First-principles data

| Crystal | Symmetry | Method | Volume of the conventional unit cell [Å³] | Number of formula units Z | Volume per atom [Å³] |
|---|---|---|---|---|---|
| NS$_2$ | Im-3, no. 204 | r2SCAN+D3(BJ) | 744.1 | 12 | 20.67 |
| CoSiTe$_4$ | P2/c, no. 13 | r2SCAN+rVV10 | 292.7 | 2 | 24.39 |